In experiments on CdF2 (Fm-3m), the electron mass is 0.4 m_e. fluorite cadmium difluoride was studied in r²SCAN, where its electron effective mass equals 0.41 m₀.
joséite-A (Bi4TeS2) was studied in r2SCAN+D4, where its elastic shear modulus equals 19 GPa and its modulus of elasticity in tension equals 48 GPa.